Computed values

Hf$_6$RbS$_{32}$Sc$_{13}$ (P2/m, #10) by r2SCAN+rVV10 → net moment 0.00 μB/formula unit
Rb3PdO2 (Pnnm) by r2SCAN+rVV10 → net moment 0.00 μB/formula unit
EuSrVO4 (I4mm) by LAK (remark: another spin order may be lower) → net moment 8.00 μB/formula unit
PrRhSi (P4/nmm, #129) by PBEsol+SOC (remark: other calculations of this phase find no net moment) → net moment 2.26 μB/formula unit
GaVS2Se2 (P2/m) by r2SCAN+rVV10 (remark: another spin order may be lower) → net moment 0.61 μB/formula unit
Co$_2$GaIr$_2$Ti$_2$Zn (P$\bar{4}$m2, #115) by DFT (PBEsol) (remark: other calculations of this phase find no net moment) → net moment 1.04 μB/formula unit
PaPu$_4$S$_5$ (P$\bar{1}$, #2) by DFT (r2SCAN) → net moment 0.00 μB/formula unit
AcInSe2 (R-3m) by DFT (r2SCAN) → net moment 0.00 μB/formula unit
B$_2$LaOs$_2$ (Fddd, #70) by DFT (r2SCAN) → net moment 0.00 μB/formula unit
LaRu$_3$Si$_2$ (Cccm, #66) by DFT (r2SCAN) → net moment 0.00 μB/formula unit
GaMg$_2$Zn (Fm$\bar{3}$m, #225) by DFT (r2SCAN) → net moment 0.00 μB/formula unit
perovskite LaN$_3$W by r2SCAN+rVV10 → net moment 0.00 μB/formula unit
BiFe$_2$Na$_3$O$_6$ (C2/m, #12) by PBE+U → net moment 0.00 μB/formula unit
Cs$_2$Nd$_2$SSe$_3$ (R$\bar{3}$m, #166) by r2SCAN+rVV10 (remark: 4f moments left out) → net moment 0.00 μB/formula unit
Li$_2$O$_7$Ta$_2$Y (I4/mmm, #139) by DFT (r2SCAN) → net moment 0.00 μB/formula unit
B$_2$Ti$_3$Y (P6/mmm, #191) by DFT (PBEsol) (remark: the magnetic order is undecided) → net moment 0.47 μB/formula unit
AsBeGa$_2$SbTe (P3m1, #156) by r2SCAN+rVV10 → net moment 0.00 μB/formula unit
Cs5V2Cl12 (P-1) by r2SCAN+U+rVV10 → net moment 3.00 μB/formula unit
NdInO (P4/nmm) by hybrid DFT (HSE06) (remark: another spin order may be lower) → net moment 3.06 μB/formula unit
Au$_3$P$_7$Sn (P2$_1$/m, #11) by DFT (r2SCAN) → net moment 0.00 μB/formula unit
BaCsF$_3$ (R3c, #161) by DFT (r2SCAN) → net moment 0.00 μB/formula unit
B$_4$CoTi (Cmmm, #65) by DFT (r2SCAN) → net moment 0.00 μB/formula unit
ClSSb (P2$_1$/m, #11) by r2SCAN+D4 → net moment 0.00 μB/formula unit
HgK$_3$Pd$_8$ (R3m, #160) by BEEF-vdW → net moment 0.00 μB/formula unit